Q: What does r2SCAN+rVV10 give for Ti3PtN (space group R-3c, rhombohedral)?
A: The formation energy per atom is -1.4 eV per atom.

Q: What does r2SCAN+rVV10 give for HgInCl (space group I4/mmm, tetragonal)?
A: The formation energy per atom is -0.6 eV per atom.

Q: What does LAK give for Ba2MgTe2F2 (space group P-4m2, tetragonal) (remark: doubtful: it includes the strain energy of another functional's geometry)?
A: The formation energy per atom is -2.7 eV per atom.

Q: What does r2SCAN give for Y2GaSn2 (space group C2/m, monoclinic)?
A: The formation energy per atom is -0.7 eV per atom.

Task: estimate the PET-OMAD-S (machine-learned potential) result for SrMgZn2Ga (space group Imm2, orthorhombic).
Answer: formation energy per atom -0.3 eV per atom

Task: estimate the r2SCAN+SOC result for TiRuRhIn (space group F-43m, cubic) (remark: doubtful: it includes the strain energy of another functional's geometry).
Answer: formation energy per atom -0.7 eV per atom

Q: What does LDA give for RuS4 (space group C2/c, monoclinic) (remark: doubtful: it relaxed to a cell whose proportions differ from the given one's by over 8%)?
A: The formation energy per atom is -0.1 eV per atom.

Q: What does PET-OMAD-S (machine-learned potential) give for LaPtGa3 (space group I4mm, tetragonal)?
A: The formation energy per atom is -0.8 eV per atom.